{"compound": "film of Au (111) on Ca-terminated orthorhombic perovskite-type CaSnO3 (010)", "method": "r²SCAN+rVV10 with HSE06 band edges", "electron barrier [eV]": 1.78}
{"compound": "IrGe contact on InP (110)", "method": "r²SCAN with HSE06 band edges", "remark": "this method failed a lab check: a barrier's change between two contacts on one III–V crystal; this method failed a lab check: a barrier's change between two nitrides or other such compounds on Si or Ge", "electron barrier [eV]": 0.360, "hole barrier [eV]": 0.976}
{"compound": "film of cubic Pt (100) on triclinic Nb2Se9 (001)", "method": "r²SCAN+rVV10 with HSE06 band edges", "remark": "this method failed a lab check: a barrier's change between two metals on one substrate", "electron barrier [eV]": 0.36, "hole barrier [eV]": 1.13}
{"compound": "film of Cr (110) on ZrO2 (210) (polar orthorhombic hafnia type)", "method": "r²SCAN+rVV10 with HSE06 band edges", "electron barrier [eV]": 1.64}